Calculated properties

Q: What does r²SCAN give for a LuB2/6H-SiC(0001) Schottky contact?
A: The interface energy is 1.14 J/m².

Task: estimate the HSE06 result for ZnYPd2 in P4/mmm (remark: without LO-TO splitting).
Answer: highest zone-center phonon frequency 215 cm-1

Q: What does r²SCAN give for BaV2SiO8 in P-3, no. 147?
A: The electrons per atom (filled shells, O 2p) is 4.9 and the band centre from the valence band top (filled shells, O 2p) is -2.30 eV.

Task: estimate the HSE06 result for GaGeCN in P3m1, no. 156.
Answer: net magnetic moment 0.0 μB/atom

Task: estimate the r²SCAN+U+rVV10 result for Tl3VBr6 in P21/c, no. 14.
Answer: energy above hull 21 meV/atom, density 5.98 g/cm³ and formation energy with spin-orbit coupling -0.925 eV/atom

Q: What does r²SCAN with spin–orbit coupling give for holes in NbRhGe in F-43m, no. 216 (remark: The undoped crystal's own electrons and holes change the coefficient by 10 μV/K or more up to 10¹⁹ per cm³ at 900 K, and the second set's often at heavier doping and lower temperature too. Those values hang on the gap, and on giving electrons and holes the same relaxation time. HSE06 gives these bands a gap of 1.33 eV)?
A: The highest power factor over relaxation time (300 K) is 42 ×10¹⁰ W/(m K² s), the highest power factor over relaxation time (600 K) is 120 ×10¹⁰ W/(m K² s) and the highest power factor over relaxation time (900 K) is 180 ×10¹⁰ W/(m K² s).

Task: estimate the r²SCAN result for LaY2Ni4Ga2 in C2/m, no. 12.
Answer: states at the Fermi level per eV per atom of its element (La 5d) 0.85, states at the Fermi level per eV per atom of its element (La 4f) 0.076, states at the Fermi level per eV per atom of its element (Y 4d) 0.71, states at the Fermi level per eV per atom of its element (Ni 3d) 0.51, states at the Fermi level per eV per atom of its element (Ga 4s) 0.028 and states at the Fermi level per eV per atom of its element (Ga 4p) 0.49

Q: What does r²SCAN give for Zr3Ta2C5 in R-3m, no. 166?
A: The shear modulus is 203 GPa and the Young's modulus is 489 GPa.

Q: What does r²SCAN give for Hf3Co2Rh in Cmmm, no. 65?
A: The states at the Fermi level per eV per atom of its element (Hf 5d) is 0.59, the states at the Fermi level per eV per atom of its element (Co 3d) is 0.17 and the states at the Fermi level per eV per atom of its element (Rh 4d) is 0.28.

Task: estimate the optB88-vdW result for a lutetium-on-lanthanum substitution in LaGa2Al2 in I4/mmm, no. 139 (1 in 9).
Answer: density of states within about 0.4 eV of the Fermi level 0.420 states/eV per atom

Task: estimate the r²SCAN result for BaCa2Ag2 in P21/m, no. 11.
Answer: absorption of a small sphere in water (400 to 700 nm) 45 μm²/μm³ and absorption of a small sphere in water (700 to 1350 nm) 6.7 μm²/μm³

Task: estimate the r²SCAN result for TcGe in P213.
Answer: bulk modulus 209 GPa

Task: estimate the r²SCAN result for Y2ZnGa2 in P4/mbm, no. 127.
Answer: electrons per atom (filled shells, Ga 4p) 2.5 and band centre from the Fermi level (filled shells, Ga 4p) -2.17 eV

Task: estimate the r²SCAN result for LaTiIr2Ga in I-4m2, no. 119.
Answer: reflectance (450 nm) 52 %, reflectance (550 nm) 53 %, reflectance (633 nm) 46 % and reflectance (650 nm) 44 %

Q: What does HSE06 with spin–orbit coupling give for holes in MgPdF6 in R-3 (remark: The holes are so heavy that they may hop rather than move in bands, which the calculation assumes)?
A: The Seebeck coefficient at 600 K (doping 1e+18 per cm³) is 840 μV/K, the Seebeck coefficient at 600 K (doping 1e+19 per cm³) is 641 μV/K, the Seebeck coefficient at 600 K (doping 1e+20 per cm³) is 443 μV/K and the Seebeck coefficient at 600 K (doping 1e+21 per cm³) is 245 μV/K.

Q: What does r²SCAN give for MnFeAl in I4mm, no. 107?
A: The field gradient Vzz (Al) is -0.62 ×10²¹ V/m², the field gradient's asymmetry (Al) is 0.00, the quadrupole coupling size (Al) is 2.19 MHz and the highest NQR line (Al) is 0.656 MHz.

Task: estimate the r²SCAN+U result for Cr2SnTeO8 in Cmmm, no. 65 (at 600 K).
Answer: median free path (heat carriers) 40 nm, median speed (heat carriers) 4.0 km/s and median lifetime (heat carriers) 8.3 ps

Q: What does r²SCAN give for RbCuH2 in Fddd, no. 70?
A: The density is 3.59 g/cm³.

Task: estimate the r²SCAN result for Sr3Ir4Ge4 in Immm.
Answer: unscreened plasma energy of free electrons 3.02 eV, least unscreened plasma energy over polarisations 2.16 eV, lowest plasmon 14.50 eV, plasmonic quality −ε1/ε2 at 633 nm 0.02, sunlight absorbed by an opaque piece 46 % and daylight through a 10 nm film 28 %

Q: What does MACE-MPA-0 (machine-learned potential) give for FeCo2Ni2 in R3m, no. 160 (+1.5% biaxial strain in the (0001) plane)?
A: The volume is 11 Å³/atom.

Q: What does r²SCAN give for the (110) surface plane of tetragonal tungsten bronze Ba3Ta5O15 (half a plane of O termination above half a plane of Ba, O, half a plane of O and Ta2O2)?
A: The tensile surface stress averaged over directions is 2.0 N/m.

Task: estimate the r²SCAN+rVV10 result for YScI4 in P2/m, no. 10.
Answer: sizes of spin moments (with spin-orbit coupling, Sc) 0.57 μB and net spin moment (with spin-orbit coupling) 0.00 μB per formula unit

Task: estimate the r²SCAN result for TaPd in P4/nmm, no. 129 (+3% biaxial strain in the (001) plane, other dimensions held) (remark: without LO-TO splitting).
Answer: highest zone-center phonon frequency 176 cm-1

Task: estimate the r²SCAN result for NaYbCu2F8 in I422, no. 97.
Answer: magnetisation 0.081 T

Task: estimate the LDA result for Cu4ZnCdO8 in F-43m (remark: doubtful: it includes the strain energy of another functional's geometry).
Answer: formation energy -1.0 eV/atom

Q: What does r²SCAN give for Er2Fe15Co2 in R-3m (remark: 4f moments left out)?
A: The largest atomic moment is 2.83 μB, the magnetisation is 1.91 T, the size of the spin polarisation at Fermi level is 43 % and the lead of parallel spins over the best other order is 211 meV per magnetic atom.

Q: What does r²SCAN+rVV10 with HSE06 band edges give for a carbon-on-antimony substitution in hexagonal antiperovskite Ba3SbN?
A: The unpaired electrons (charge +2) is 3, the unpaired electrons (charge +1) is 2, the unpaired electrons (charge 0) is 1 and the unpaired electrons (charge -1) is 0.00.

Task: estimate the r²SCAN with HSE06 band edges result for a nitrogen self-interstitial in Mg2TaN3 in C2/m, no. 12.
Answer: transition level above valence band (+2/+1) 0.80 eV, transition level below conduction band (+2/+1) 1.33 eV, transition level above valence band (+1/-1) 1.35 eV and transition level below conduction band (+1/-1) 0.78 eV

Task: estimate the r²SCAN+rVV10 result for Ga2SbOCl7 in P21/m, no. 11.
Answer: electron density of states mass 5.3 m_e, effective density of conduction states at 300 K 3e+20 per cm³, distance to the next conduction band 0.00 eV, hole mass 3.3 m_e, hole density of states mass 4.6 m_e and effective density of valence states at 300 K 2.5e+20 per cm³

Task: estimate the r²SCAN+U result for CoSb2O6 in P-31m, no. 162.
Answer: hole mass (in the ab plane) 6.2 m_e and hole mass (along c) 26 m_e

Q: What does r²SCAN+rVV10 give for Pm6NiBr10 in P-1, no. 2 (remark: 4f levels left out)?
A: The energy above hull is 0.0 meV/atom and the density is 5.22 g/cm³.

Q: What does r²SCAN+rVV10 give for F-43m CdS(110) on Pbcn MgTe2O5(001)?
A: The work of separation is 0.325 J/m², the shortest distance across is 2.37 Å and the interface dipole is 0.936 eV.